DFT results

compound	space group	method	remark	result
CaTaVO6	Cm	DFT-PBEsol	doubtful	cell volume 289.3 Å³; number of atoms in the cell 18
MgZn3O4	P-43m	DFT-HSE06	-	volume of the unit cell (8 atoms) 95.18 Å³
NiHfSe4	P63/mmc, #194	r²SCAN+rVV10	-	unit-cell volume 264.7 Å³; number of formula units Z 2; volume per atom 22.06 Å³
NaZn2(HPO4)(PO4)	P-1, #2	r²SCAN+rVV10	-	cell volume 350.6 Å³; number of atoms in the cell 28; volume per atom 12.52 Å³
Ir3Ga	P4/mmm, #123	SevenNet-l3i5 (machine-learned potential)	-	unit cell volume (4 atoms) 58.53 Å³
TiW	Cmme	DFT-r2SCAN	-	unit cell volume 131.4 Å³; number of atoms in the cell 8; volume per atom 16.43 Å³
FeCo2Pd	P4/mmm, #123	DFT-PBEsol	-	unit cell volume 47.18 Å³; number of atoms in the cell 4
CuI2Br	P21/m, #11	DFT (LDA)	-	unit-cell volume 225.8 Å³; number of atoms in the cell 8
Sr6PbSnO2	P4/mmm, #123	PBE+D3	-	cell volume V (10 atoms) 271.9 Å³; volume per atom 27.19 Å³
CoNiW2Sb4	P-3m1, #164	DFT-PBEsol	-	cell volume V (8 atoms) 145.2 Å³; volume per atom 18.15 Å³
NbWMo4	Cmmm, #65	HISS	-	volume of the conventional unit cell (12 atoms) 188.8 Å³
NaGe2N3	Cmc21, #36	DFT-r2SCAN	-	conventional cell volume (Z = 4) 293.8 Å³